DFT results

formula; space group; case; functional; remark; result
Ag2TcO2F4; C2/m, #12; -; r²SCAN shifted to the HSE06 gap; -; "n(589 nm) at 37° from c 2.03; refractive index along the b axis at 589 nm 2.43; 589 nm refractive index along an indicatrix axis inclined at 45° to a 4.59"
titanium molybdenum germanide TiMoGe; Pmmn, #59; -; r2SCAN; -; mean ε2 over 800–2500 nm (interband only, no Drude term) 41
strontium zirconium oxide Sr6ZrO8; Fm-3m, #225; -; r²SCAN, quasi-harmonic to first order; -; "mean linear thermal expansion coefficient at 300 K from r2SCAN 10.8 ×10⁻⁶ K⁻¹; r²SCAN mean coefficient of linear thermal expansion (CLTE) between 300 and 1000 K 11.8 ×10⁻⁶ K⁻¹; average Grüneisen parameter at 300 K (r2SCAN) 1.44; constant-volume thermal pressure coefficient at 300 K from the r2SCAN functional 2.95 MPa/K"
Li5Cl4F; R-3m, #166; -; HSE06; -; formation energy from the elements -2.10 eV/atom
ordered W0.5Mo0.5S2; P-3m1, #164; -; HSE06 with spin–orbit coupling; -; intrinsic electrical conductivity divided by the relaxation time at 900 K 0.0020 ×10¹⁸ per Ω m s
CuAg intermetallic; P6/mmm, #191; -; HSE06; -; lowest optical phonon frequency at Γ (imaginary shown as negative) -61.53 cm-1
barium bismuth indium selenide Ba2BiInSe5; Cmc21, #36; -; r²SCAN+rVV10; -; "a-axis hole effective mass 0.58 m₀; hole effective mass along [001] 0.65 m₀; b-axis hole effective mass 3.3 m₀"
Lu2Si2O7 (lutetium pyrosilicate); P21/c, #14; 300 K; r2SCAN; -; "ω at 50% κph accumulation (100 nm grains) 73 cm-1; ω at 90% κph accumulation (100 nm grains) 221 cm-1"
O3-NaRhO2; -; v_O defect; r²SCAN with HSE06 band edges; -; "zero-phonon energy for hole capture at a centre of charge -1 2.43 eV; relaxation energy E_rel (hole capture, initial charge -1) 0.44 eV; mean phonon energy Eph for capture of a hole by the -1 charge state 48 meV; lower bound on the electron–phonon coupling strength (Huang–Rhys S) for hole capture at defect charge -1 9.3; classical NMP hole-capture barrier (initial charge state -1) 2.24 eV; emission maximum assuming radiative hole capture by a center of charge -1 1.99 eV"
Cr2Se2ClI; Pmm2, #25; under biaxial strain of +3% in the (001) plane; LDA+U; -; largest local spin magnetic moment μ_spin 3.152 μB
Sr2CaPd4Bi3 intermetallic; P-4m2, #115; -; r²SCAN+rVV10; -; "absolute value of the nuclear quadrupole coupling constant of calcium 2.95 MHz; highest NQR transition frequency for Ca 0.632 MHz"
gallium aluminum chromium sulfide Ga2AlCrS6; C2/c, #15; -; r2SCAN; -; "absolute value of the nuclear quadrupole coupling constant of aluminum 4.75 MHz; highest NQR transition frequency for Al 1.43 MHz; electric field gradient Vzz at Cr 0.93 ×10²¹ V/m²; quadrupole asymmetry parameter for chromium 0.07; absolute value of the nuclear quadrupole coupling constant of chromium 3.38 MHz; highest NQR transition frequency for Cr 1.69 MHz"
Ca2SnO4; P42/ncm; -; r2SCAN; has imaginary modes; "phonon ω_min (imaginary modes negative) -124 cm-1; ω_max 783 cm-1"
V4In3; P6/mmm; -; PBEsol; "not the ground state; doubtful: the pseudopotential, basis or grid may have caused an error"; average distance from each atom to its closest neighbor 2.482 Å
AlBP2; I-42d, #122; -; HSE06; -; "hole Fermi surface complexity factor (HSE06) 2.3; mh* in the lightest direction (HSE06) 0.50 m₀; largest eigenvalue of the HSE06 hole effective mass tensor 0.55 m₀; HSE06 minimum direct VB1–VB2 splitting near the VBM 0.01 eV; assured hole complexity factor calculated with the HSE06 hybrid functional 2.3; assured HSE06 hole DOS effective mass 0.94 m₀"
ordered ZnTe0.5S0.5; Cm, #8; -; AMSET without the carriers' screening of phonons (r²SCAN's bands fitted to HSE06's, with spin-orbit coupling); -; "hole mobility at 600 K (AMSET) 22 cm² V⁻¹ s⁻¹; p-type PF_max (AMSET, 600 K) 11.3 μW/(cm K²); AMSET-predicted Seebeck coefficient α at nh = 10¹⁹ cm⁻³ and T = 600 K 387 μV K⁻¹; p-type zT_max at 600 K for an assumed κ_lat 0.49; μh (AMSET, 600 K, second-best axis) 8 cm² V⁻¹ s⁻¹; Fröhlich scattering rate for holes in the pristine material at 600 K 143.7 per ps"
calcium nickel germanide CaNi4Ge6; I-42m, #121; -; r2SCAN; -; "electric field gradient Vzz at Ca 3.38 ×10²¹ V/m²; quadrupole asymmetry parameter for calcium 0.00; absolute value of the nuclear quadrupole coupling constant of calcium 3.34 MHz; highest NQR transition frequency for Ca 0.715 MHz; electric field gradient Vzz at Ni -1.48 ×10²¹ V/m²; quadrupole asymmetry parameter for nickel 0.50"
Hf2Pt2SnGe; Pm; -; r2SCAN; -; "calculated smallest direct gap 1.14 eV; calculated band gap including spin-orbit coupling 1.03 eV"
Al4Si3O12; I-42d, #122; -; HSE06; -; calculated smallest direct gap 7.71 eV
CaLaIr4Ga4 intermetallic; P4/mmm, #123; -; r2SCAN; -; density of states at the Fermi level 0.53 per eV per atom
strontium zinc ruthenium oxide Sr6ZnRu2O12; C2/m, #12; -; r2SCAN; -; energy separation to the next valence band of the same spin 0.00 eV
YbTcSi2O7; C2, #5; -; r2SCAN; -; "mean Yb Bader volume 13.5 Å³; mean Tc Bader volume 12.0 Å³; mean Si Bader volume 2.8 Å³; mean O Bader volume 14.2 Å³"
Ag2CuAsTe4; I-4, #82; -; r2SCAN; -; "width of the energy window where the principal components of Re ε differ in sign 0.00 eV; chroma in the L*a*b* color space 5; CIELAB lightness 68; a* value -3; color coordinate b* 3; flat-surface solar absorptance 63 %"
hexagonal La2O3; P-3m1; Fe on La's site, in the growth that favours it most; r²SCAN with HSE06 band edges; further charges may be stable; "formation energy at the VBM for charge state +1 0.42 eV; formation energy at the VBM for charge state -1 4.73 eV; formation energy at the VBM for charge state -2 9.09 eV"
C16H12FNO2S; P-1, #2; -; HSE06; -; calculated bandgap energy 4.17 eV
ScNiZn; P-62m; -; r2SCAN; -; volume 15.3 A^3/atom
Rb3ICl2; P-3m1, #164; -; HSE06; -; calculated bandgap energy 4.79 eV
LaSc2Rh9; C2/m; (100) surface, 8.4 Å film; PBEsol; -; density of states N(E) averaged over approximately EF ± 0.2 eV 1.044 states/eV per atom
cesium cobalt platinum selenide Cs2CoPt2Se4; Fmmm, #69; -; r²SCAN+rVV10; -; "electric field gradient Vzz at Cs -7.16 ×10²¹ V/m²; quadrupole asymmetry parameter for cesium 0.08; absolute value of the nuclear quadrupole coupling constant of cesium 0.594 MHz; highest NQR transition frequency for Cs 0.127 MHz; electric field gradient Vzz at Co 11.2 ×10²¹ V/m²; quadrupole asymmetry parameter for cobalt 0.30"
barium lead oxide BaPb4O5; P4/n, #85; -; HSEsol; without LO-TO splitting; highest optical phonon frequency at Γ 499 cm-1
Zr3VC3N; R3m, #160; -; SG4; -; formation energy from the elements -1.03 eV/atom
P-3m1 Ta2C (10-10)/P63mc InN (10-10), lattice match 2; -; -; r²SCAN+rVV10; -; "minimum interfacial distance 2.00 Å; interface dipole potential step ΔV -0.173 eV"